DFT results

We ran r²SCAN shifted to the HSE06 gap on NZP-type KHf2(PO4)3 and found that its refractive index in the long-wavelength limit is 1.63, its high-frequency dielectric constant ε∞ is 2.66, its n at 589 nm is 1.65, its optical birefringence (λ → ∞) is 0.017, its double refraction for 589 nm light is 0.018 and its Abbe coefficient is 60. We ran r²SCAN+U shifted to the HSE06 gap on Li2Fe3SbO8 (P6_3mc) and found that its refractive index in the long-wavelength limit is 2.05, its high-frequency dielectric constant ε∞ is 4.20, its n at 589 nm is 2.13, its optical birefringence (λ → ∞) is 0.051, its double refraction for 589 nm light is 0.066 and its Abbe coefficient is 17. We ran r²SCAN+rVV10 shifted to the HSE06 gap on Na2BeBr4 (Pnma) and found that its refractive index in the long-wavelength limit is 1.70, its high-frequency dielectric constant ε∞ is 2.90, its n at 589 nm is 1.73, its optical birefringence (λ → ∞) is 0.007, its double refraction for 589 nm light is 0.008 and its Abbe coefficient is 40. When Cs2RbAsO4 (Imm2) is calculated with r²SCAN shifted to the HSE06 gap, the refractive index in the long-wavelength limit is 1.64, the high-frequency dielectric constant ε∞ is 2.69, the n at 589 nm is 1.66, the optical birefringence (λ → ∞) is 0.014, the double refraction for 589 nm light is 0.016 and the Abbe coefficient is 48. We ran r²SCAN shifted to the HSE06 gap on AlSnO(BO3) (Pnma) and found that its refractive index in the long-wavelength limit is 1.99, its high-frequency dielectric constant ε∞ is 3.96, its n at 589 nm is 2.06, its optical birefringence (λ → ∞) is 0.160, its double refraction for 589 nm light is 0.215 and its Abbe coefficient is 19. We ran r²SCAN+rVV10 shifted to the HSE06 gap on Tl2Y2US6 (C2/m) and found that its refractive index in the long-wavelength limit is 2.29, its high-frequency dielectric constant ε∞ is 5.26, its n at 589 nm is 2.39, its optical birefringence (λ → ∞) is 0.045, its double refraction for 589 nm light is 0.063 and its absorption threshold for vertical transitions at α = 1 μm⁻¹ is 2.70 eV. When BaPbF6 (R-3m) is calculated with r²SCAN shifted to the HSE06 gap, the refractive index in the long-wavelength limit is 1.57, the high-frequency dielectric constant ε∞ is 2.48, the n at 589 nm is 1.59, the optical birefringence (λ → ∞) is 0.049, the double refraction for 589 nm light is 0.051 and the Abbe coefficient is 51. When ZnMn2GeO6 (R3) is calculated with r²SCAN+U shifted to the HSE06 gap, the refractive index in the long-wavelength limit is 2.44, the high-frequency dielectric constant ε∞ is 5.95, the n at 589 nm is 3.45, the optical birefringence (λ → ∞) is 0.054, the double refraction for 589 nm light is 0.320 and the absorption threshold for vertical transitions at α = 1 μm⁻¹ is 1.99 eV. Measurements on In2S3 (β, I41/amd) find an electronic permittivity of 6.5 (300 K, n-type). Measurements on In2S3 (γ, P-3m1) find a refractive index of 3.06 (300 K, As-doped). We ran r²SCAN shifted to the HSE06 gap on In2S3 (Fddd) and found that its refractive index in the long-wavelength limit is 2.64, its high-frequency dielectric constant ε∞ is 6.99, its n at 589 nm is 2.97, its optical birefringence (λ → ∞) is 0.024, its double refraction for 589 nm light is 0.125 and its absorption threshold for vertical transitions at α = 1 μm⁻¹ is 2.10 eV. We ran r²SCAN+rVV10 shifted to the HSE06 gap on RbNaLiP (R3m) and found that its refractive index in the long-wavelength limit is 2.50, its high-frequency dielectric constant ε∞ is 6.25, its n at 589 nm is 2.79, its optical birefringence (λ → ∞) is 0.077, its double refraction for 589 nm light is 0.650 and its absorption threshold for vertical transitions at α = 1 μm⁻¹ is 0.71 eV. When Ag3(AsO4)2 (P21/c) is calculated with r²SCAN shifted to the HSE06 gap, the refractive index in the long-wavelength limit is 2.56, the high-frequency dielectric constant ε∞ is 6.57, the n at 589 nm is 3.65, the optical birefringence (λ → ∞) is 0.400, the double refraction for 589 nm light is 0.596 and the absorption threshold for vertical transitions at α = 1 μm⁻¹ is 1.82 eV. When PtTe2S6 (C2/m) is calculated with r²SCAN+rVV10 shifted to the HSE06 gap, the refractive index in the long-wavelength limit is 3.42, the high-frequency dielectric constant ε∞ is 11.7, the n at 589 nm is 4.03, the optical birefringence (λ → ∞) is 0.664, the double refraction for 589 nm light is 1.083 and the absorption threshold for vertical transitions at α = 1 μm⁻¹ is 1.40 eV. When C16H17CuNO4S (P-1) is calculated with r²SCAN+rVV10 shifted to the HSE06 gap, the refractive index in the long-wavelength limit is 1.72, the high-frequency dielectric constant ε∞ is 2.95, the n at 589 nm is 1.75, the optical birefringence (λ → ∞) is 0.169, the double refraction for 589 nm light is 0.182 and the Abbe coefficient is 28. When RbMnVCl6 (C2) is calculated with r²SCAN+U+rVV10 shifted to the HSE06 gap, the refractive index in the long-wavelength limit is 1.72, the high-frequency dielectric constant ε∞ is 2.95, the n at 589 nm is 1.76, the optical birefringence (λ → ∞) is 0.028, the double refraction for 589 nm light is 0.040 and the absorption threshold for vertical transitions at α = 1 μm⁻¹ is 2.76 eV. We ran r²SCAN+U shifted to the HSE06 gap on FrFeF6 (R-3m) and found that its refractive index in the long-wavelength limit is 1.70, its high-frequency dielectric constant ε∞ is 2.90, its n at 589 nm is 1.76, its optical birefringence (λ → ∞) is 0.008, its double refraction for 589 nm light is 0.010 and its Abbe coefficient is 17. We ran r²SCAN+rVV10 shifted to the HSE06 gap on C12H11NO3 (P-1) and found that its refractive index in the long-wavelength limit is 1.83, its high-frequency dielectric constant ε∞ is 3.36, its n at 589 nm is 1.90, its optical birefringence (λ → ∞) is 0.499, its double refraction for 589 nm light is 0.599 and its Abbe coefficient is 15.